Calculated properties

Task: estimate the DFT (r2SCAN) result for Ti3VSn2 (space group P-6m2).
Answer: conventional cell volume 108.8 Å³ and number of formula units Z 1

Task: estimate the rigid-ion Morse (force field) result for CaSrO2 (space group No. 62).
Answer: conventional cell volume (16 atoms) 254.8 Å³

Task: estimate the DFT (r2SCAN) result for Ni2Au6Ta (space group No. 12).
Answer: conventional cell volume 288.6 Å³, number of formula units Z 2 and volume per atom 16.04 Å³

Q: What does r²SCAN+rVV10 give for K2RhP2 (space group Cmcm)?
A: The conventional cell volume (Z = 4) is 470.4 Å³ and the volume per atom is 23.52 Å³.

Q: What does DFT (LDA) give for rock-salt MgSe (space group No. 225)?
A: The conventional cell volume is 160.4 Å³, the number of atoms in the cell is 8 and the volume per atom is 20.05 Å³.

Task: estimate the HSEsol result for Bi2Al31Sb15As16 (space group No. 1).
Answer: conventional cell volume (Z = 1) 1650 Å³ and volume per atom 25.78 Å³

Q: What does DFT (PBEsol) give for KCdN3O6 (space group R3)?
A: The conventional cell volume (hexagonal axes, Z = 3) is 452.5 Å³ and the volume per atom is 13.71 Å³.

Q: What does r²SCANh give for Mg15CaGe16AsN31 (space group No. 1)?
A: The conventional cell volume (Z = 1) is 769.3 Å³.

Task: estimate the PBEsol+D3(BJ) result for Zn4CdS2Se3 (space group No. 119).
Answer: conventional cell volume 440.8 Å³, number of formula units Z 2 and volume per atom 22.04 Å³

Task: estimate the DFT (r2SCAN) result for K2PbNi2C4N4 (space group No. 139).
Answer: conventional cell volume (26 atoms) 470.9 Å³ and volume per atom 18.11 Å³

Q: What does DFT (r2SCAN) give for AlNa3F6 (space group No. 225)?
A: The conventional cell volume is 486.4 Å³ and the number of formula units Z is 4.

Q: What does PET-MAD-S 1.6 (machine-learned potential) give for Sc2O3 (space group P-3m1)?
A: The conventional cell volume (Z = 1) is 55.08 Å³.

Task: estimate the WC result for Ga2CS (space group No. 122).
Answer: conventional cell volume 257.8 Å³ and number of atoms in the cell 16

Task: estimate the r²SCAN+rVV10 result for Ir15PtBi12Sb5S15 (space group No. 146).
Answer: conventional cell volume (hexagonal axes, 144 atoms) 2814 Å³

Task: estimate the DFT (r2SCAN) result for Ga2W (space group No. 180).
Answer: conventional cell volume (9 atoms) 136.3 Å³

Task: estimate the DFT (r2SCAN) result for Mn4ScGe6 (space group No. 121).
Answer: conventional cell volume (Z = 2) 355.3 Å³